Calculated properties

CsKSiTe2S [P-1, triclinic] | r2SCAN+rVV10 | electrons per atom (filled shells, Cs 5p) 6.0 | band centre from the valence band top (filled shells, Cs 5p) -8.15 eV | electrons per atom (filled shells, K 3p) 6.0 | band centre from the valence band top (filled shells, K 3p) -13.64 eV | electrons per atom (filled shells, Si 3p) 2.3 | electrons per atom (filled shells, Te 5s) 1.8
RbBaFe2Br8 [P-1] | r2SCAN+U+rVV10 | electrons per atom (filled shells, Br 4p) 5.6 | band centre from the Fermi level (filled shells, Br 4p) -2.46 eV
YHfRu2 [P4/mmm, tetragonal] | r2SCAN meta-GGA | electrons per atom (filled shells, Y 4d) 2.1 | band centre from the Fermi level (filled shells, Y 4d) -1.95 eV | electrons per atom (filled shells, Hf 5d) 2.8 | band centre from the Fermi level (filled shells, Hf 5d) -2.41 eV | electrons per atom (filled shells, Ru 4d) 7.4 | band centre from the Fermi level (filled shells, Ru 4d) -1.90 eV
Y6Si2Te3Se [C2/m, monoclinic] | r2SCAN+rVV10 | electrons per atom (filled shells, Te 5p) 4.6 | band centre from the Fermi level (filled shells, Te 5p) -3.98 eV | electrons per atom (filled shells, Se 4p) 4.6 | band centre from the Fermi level (filled shells, Se 4p) -4.88 eV
LaRh6Ge4 [P-6m2, hexagonal] | r2SCAN meta-GGA | electrons per atom (filled shells, Ge 4s) 1.3 | band centre from the Fermi level (filled shells, Ge 4s) -9.38 eV | electrons per atom (filled shells, Ge 4p) 2.6 | band centre from the Fermi level (filled shells, Ge 4p) -4.06 eV
Ca3LaY2Te6 [C2/m, monoclinic] | r2SCAN+rVV10 | electrons per atom (filled shells, Te 5p) 4.9 | band centre from the Fermi level (filled shells, Te 5p) -4.16 eV
Ti2Fe3Sn [P6_3/mmc, hexagonal] | r2SCAN meta-GGA | electrons per atom (filled shells, Ti 3d) 2.9 | band centre from the Fermi level (filled shells, Ti 3d) -1.80 eV | electrons per atom (filled shells, Fe 3d) 6.8 | band centre from the Fermi level (filled shells, Fe 3d) -2.59 eV | electrons per atom (filled shells, Sn 5s) 1.4 | band centre from the Fermi level (filled shells, Sn 5s) -8.77 eV
AcPaPt2Ge2 [P-3m1, trigonal] | r2SCAN meta-GGA | electrons per atom (filled shells, Ge 4p) 2.9 | band centre from the Fermi level (filled shells, Ge 4p) -3.04 eV
RbTiIO6 [P312, trigonal] | r2SCAN meta-GGA | electrons per atom (filled shells, Rb 4p) 6.0 | band centre from the valence band top (filled shells, Rb 4p) -7.53 eV | electrons per atom (filled shells, Ti 3d) 1.9 | band centre from the valence band top (filled shells, Ti 3d) -2.54 eV | electrons per atom (filled shells, I 5p) 1.4 | band centre from the valence band top (filled shells, I 5p) -5.58 eV
TiCrGaC [P-6m2] | r2SCAN meta-GGA | electrons per atom (filled shells, Ga 4p) 2.2 | band centre from the Fermi level (filled shells, Ga 4p) -2.97 eV | electrons per atom (filled shells, C 2p) 3.3 | band centre from the Fermi level (filled shells, C 2p) -4.13 eV
Y2PdZn4Ga3 [P-4m2] | r2SCAN meta-GGA | electrons per atom (filled shells, Y 4d) 2.3 | band centre from the Fermi level (filled shells, Y 4d) -2.19 eV | electrons per atom (filled shells, Pd 4d) 9.4 | band centre from the Fermi level (filled shells, Pd 4d) -3.04 eV | electrons per atom (filled shells, Zn 3d) 9.9 | band centre from the Fermi level (filled shells, Zn 3d) -7.54 eV
Ge13Si18P [Pm, monoclinic] | r2SCAN meta-GGA | electrons per atom (filled shells, P 3p) 3.5 | band centre from the Fermi level (filled shells, P 3p) -5.82 eV